Compound; Symmetry; System; Functional; Result
SrGd2O4; #227; temp. 600 K; r2SCAN meta-GGA; "frequency below which phonons contribute 50% of κL 43 cm⁻¹; frequency below which phonons contribute 90% of κL 109 cm⁻¹"
SrMoN3; #1; temp. 300 K; r2SCAN meta-GGA; "frequency below which phonons contribute 50% of κL 62 cm⁻¹; frequency below which phonons contribute 90% of κL 163 cm⁻¹"
LaHf2F11; Ibam; at 300 K; r2SCAN meta-GGA; "frequency below which phonons contribute 50% of κL 56 cm⁻¹; frequency below which phonons contribute 90% of κL 247 cm⁻¹"
Cu3AsSe3S; #8; temp. 300 K; r2SCAN meta-GGA; "frequency below which phonons contribute 50% of κL 33 cm⁻¹; frequency below which phonons contribute 90% of κL 77 cm⁻¹"
Cu3GeO2(PO4)2; #11; temp. 300 K; r2SCAN meta-GGA; frequency below which phonons contribute 50% of κL 52 cm⁻¹
MnNb2S6; #12; temp. 600 K; r2SCAN+rVV10; "frequency below which phonons contribute 50% of κL 60 cm⁻¹; frequency below which phonons contribute 90% of κL 161 cm⁻¹"
CoCrS2; #115; temp. 300 K; r2SCAN+rVV10; "frequency below which phonons contribute 50% of κL 55 cm⁻¹; frequency below which phonons contribute 90% of κL 130 cm⁻¹"
RbGd2CuS4; #63; temp. 600 K; r2SCAN meta-GGA; "frequency below which phonons contribute 50% of κL 43 cm⁻¹; frequency below which phonons contribute 90% of κL 92 cm⁻¹"